crystal; symmetry; method; layer spacing in the crystal [Å]; shortest contact between layers [Å]
NbTe3; Cmcm; r2SCAN+rVV10; 6.77; 3.94
NpCl3F; C2/m; r2SCAN+rVV10; 5.30; 3.15